Calculated properties

crystal; symmetry; theory; ρλ figure of merit along the worst transport axis [×10⁻¹⁶ Ω m²]
HgBiSb; C2/m; r²SCAN+rVV10; 44.2